Simulation summary

crystal, space group, functional, unit cell volume (20 atoms) [Å³]
Ca2HfRuO6, P2_1/c, DFT-r2SCAN, 240.8